Simulation summary

MnB2O4 in C2221 was studied in r2SCAN+U, where its magnetic moment per formula unit equals 0.00 μB.
Within SCAN, BaY2O4 in Pnma is found to have a magnetic moment per formula unit of 0.00 μB.
CaCd(SeO3)2 in R-3 was studied in r2SCAN, where its magnetic moment per formula unit equals 0.00 μB.
Cs2Pd3RhTe6 in R-3m was studied in r2SCAN+rVV10, where its magnetic moment per formula unit equals 0.00 μB.
C15 NbCo2 in Fd-3m was studied in PBEsol (remark: doubtful), where its magnetic moment per formula unit equals 0.02 μB.
Cs3SiB11H2 in C2/m was studied in r2SCAN+rVV10, where its magnetic moment per formula unit equals 0.00 μB.
Within PBEsol, NaCoCl3 in Cmc21 (remark: another spin order may be lower) is found to have a magnetic moment per formula unit of 3.0 μB.
Within HSE06, Mg4ZnO5 in C2/m is found to have a magnetic moment per formula unit of 0.00 μB.
Within r2SCAN+rVV10, KN3 in R-3m is found to have a magnetic moment per formula unit of 0.00 μB.
Within PBEsol, MnPd2 in Immm (remark: not the ground state) is found to have a magnetic moment per formula unit of 4.34 μB.
LiHg2InS4 in I-4 was studied in r2SCAN+rVV10, where its magnetic moment per formula unit equals 0.00 μB.
Within r2SCAN, Fe2TaAl in P3m1 is found to have a magnetic moment per formula unit of 0.15 μB.
MnIrCoAl in F-43m was studied in r2SCAN (remark: other calculations of this phase find no net moment), where its magnetic moment per formula unit equals 4.16 μB.
Ca2FeNbO6 in P4/mmm was studied in HSE03 (remark: another spin order may be lower), where its magnetic moment per formula unit equals 5.0 μB.
VCl3 in C2/c was studied in r2SCAN+U, where its magnetic moment per formula unit equals 0.00 μB.
Within BLYP, Ru4IrCoSi2 in P-4m2 (remark: another spin order may be lower) is found to have a magnetic moment per formula unit of 1.31 μB.
Within HSE06, NiBi2SnO6 in Cm (remark: not the ground state) is found to have a magnetic moment per formula unit of 2.0 μB.
Mn6Si5 in Ibam was studied in r2SCAN, where its magnetic moment per formula unit equals 15.03 μB.
Within HSE06, zircon-type DyAsO4 (remark: other calculations of this phase find no net moment) is found to have a magnetic moment per formula unit of 5.00 μB.
LaN3 in C2/m was studied in PBE, where its magnetic moment per formula unit equals 0.00 μB.
NdCo2B2 in I4/mmm was studied in HSE06 (remark: other calculations of this phase find no net moment), where its magnetic moment per formula unit equals 3.16 μB.
Within PBEsol, Fe2AlB2 in Cmmm is found to have a magnetic moment per formula unit of 2.45 μB.
La2CuNbO6 in P21/c was studied in r2SCAN, where its magnetic moment per formula unit equals 0.00 μB.
Sr2Ca4Bi3O2 in I4/mmm was studied in r2SCAN+rVV10, where its magnetic moment per formula unit equals 0.00 μB.